Computed values

compound, space group, functional, other spins edge below the valence band top [eV], other spins edge above the conduction band bottom [eV]
KNiH9C2O10, "P-1, #2", r2SCAN+U, 0.47, 0.71